DFT results

r2SCAN gives Li3N4NbSr2 (space group Pnnm, no. 58) a compression modulus of 92 GPa.

PBEsol gives Ir4MgSc (space group F-43m, no. 216) (cell parameters taken from MgYIr4) a compression modulus of 189 GPa.